First-principles data

| Formula | Space group | Method | Result |
|---|---|---|---|
| Mg3Ta2O8 | C2/c, no. 15 | r2SCAN meta-GGA | m_e* at 3° from a 6.7 m_0; b-axis electron effective mass 8.0 m_0; m_e* (3° from c*) 13 m_0 |
| GdAgW2O8 | C2/m, no. 12 | r2SCAN meta-GGA | effective electron mass at 6° to the a* axis 1.1 m_0; b-axis electron effective mass 3.2 m_0; effective electron mass at 6° to the c direction 4.5 m_0 |
| C3H12Ga2N2Se7 | P2_1, no. 4 | r²SCAN+rVV10 | b-axis electron effective mass 1.1 m_0; electron m* at 22° relative to [101] 1.2 m_0; electron m* at 17° relative to [10−1] 27 m_0 |
| K6SBr2Cl2 | C2/m, no. 12 | r²SCAN+rVV10 | effective electron mass at 9° to the a* axis 0.56 m_0; effective electron mass m*_e (⊥ to that direction) 0.59 m_0 |